{"formula": "BaLaAuTeSe2", "sg": "Cmcm", "xc": "r2SCAN and r2SCAN+rVV10", "frequency of the highest polar LO mode [cm^-1]": 181}